First-principles data

IrW on amorphous ZrO2 / r2SCAN (remark: a learned potential made the glass) / work function of the separated electrode 4.526 eV / work per unit area to separate the interface without relaxation 3.080 J/m^2
tetragonal yttrium disilicide (001)/orthorhombic Sr3Sn2O7(100) interface / r²SCAN+rVV10 (remark: this method failed a lab check: work of separation) / separation work 0.791 J/m^2
Y2TaNi9 [P4/mmm] / r2SCAN / Bader partial charge averaged over Y sites 1.50 e / Bader partial charge averaged over Ta sites 1.32 e / Bader partial charge averaged over Ni sites -0.48 e
ZrTaVSi6 [P2] / HSE06 (remark: doubtful: it includes the strain energy of another functional's geometry) / formation energy per atom -0.50 eV atom⁻¹
Sr2MgNi4Ge3 [P-4m2] / r2SCAN / main component Vzz of the EFG tensor at Sr 2.13 ×10²¹ V/m² / asymmetry parameter of the electric field gradient at Sr 0.53 / size of the Sr NMR quadrupolar coupling CQ 15.7 MHz / highest Sr NQR frequency 2.55 MHz / main component Vzz of the EFG tensor at Mg 0.74 ×10²¹ V/m² / asymmetry parameter of the electric field gradient at Mg 0.00
P-4m2 InGaAs2(100) [zincblende (110)] on P63/mmc BN(0001) / r²SCAN+rVV10 / separation work 0.25 J/m^2 / shortest distance across the interface 3.41 Å / interface dipole barrier 0.26 eV
Na5InO4 [Pbca] / r2SCAN / average electron effective mass 0.39 m₀
NiAs-type CrTe [P6_3/mmc] / r2SCAN / net magnetic moment μ 2.00 μB per atom [measured: saturation moment per atom = 1.25 μB]
Rb2GeTeO6 [R3] / r2SCAN / electronic band gap at the r2SCAN level without SOC 3.50 eV
Ba2Ru2Si2C [C2/m] / r2SCAN / average QTAIM atomic volume of Ba 27.0 Å3 / average QTAIM atomic volume of Ru 21.7 Å3 / average QTAIM atomic volume of Si 22.8 Å3 / average QTAIM atomic volume of C 14.0 Å3
CaAlSiO4F [C2/c], O vacancy, site 8f at 0.2 0.43 0.91 / HSE06 (remark: further charges may be stable) / E(2+/0) - E_VBM 3.97 eV / E_CBM - E(2+/0) 3.30 eV
WCo3(010) surface [Pmmn], top layer half a layer of Co, then WCo / r2SCAN / surface energy γ 2.96 J/m^2